First-principles data

At the r2SCAN with HSE06 band edges level, Fe at an interstitial site (Fe_i) in ceria (CeO2) (remark: further charges may be stable) shows a zero-phonon line for hole capture in charge state +1 of 1.92 eV, a lattice relaxation energy for hole capture by the +1 charge state of 0.45 eV, a mean phonon energy Eph for capture of a hole by the +1 charge state of 53 meV, a lower bound on the electron–phonon coupling strength (Huang–Rhys S) for hole capture at defect charge +1 of 8.4 and a peak photon energy emitted if hole capture by the +1 charge state is radiative of 1.47 eV. According to HSE06, O vacancy in MoO3-II (P21/m) (site 2e at 0.6 0.25 0.18) (remark: further charges may be stable) has a zero-phonon line for hole capture in charge state +1 of 2.25 eV, a lattice relaxation energy for hole capture by the +1 charge state of 0.65 eV, a mean phonon energy Eph for capture of a hole by the +1 charge state of 95 meV, a lower bound on the electron–phonon coupling strength (Huang–Rhys S) for hole capture at defect charge +1 of 6.9, a classical barrier height Eb for nonradiative h⁺ capture at q = +1 of 0.98 eV and a peak photon energy emitted if hole capture by the +1 charge state is radiative of 1.60 eV. At the r2SCAN+rVV10 with HSE06 band edges level, a substitutional Nb impurity at the Sn site (Nb_Sn) in 4H-SnS2 shows a zero-phonon line for hole capture in charge state 0 of 1.22 eV, a lattice relaxation energy for hole capture by the 0 charge state of 0.29 eV, a mean phonon energy Eph for capture of a hole by the 0 charge state of 25 meV, a lower bound on the electron–phonon coupling strength (Huang–Rhys S) for hole capture at defect charge 0 of 11.8, a classical barrier height Eb for nonradiative h⁺ capture at q = 0 of 0.73 eV and a peak photon energy emitted if hole capture by the 0 charge state is radiative of 0.92 eV. According to r2SCAN+rVV10 with HSE06 band edges, a substitutional Al impurity at the Zn site (Al_Zn) in wurtzite ZnTe has a zero-phonon line for hole capture in charge state -1 of 1.79 eV, a lattice relaxation energy for hole capture by the -1 charge state of 0.53 eV, a peak photon energy emitted if hole capture by the -1 charge state is radiative of 1.26 eV and a spectral width of the emission at T = 300 K (h⁺ capture, initial q = -1) of 0.39 eV.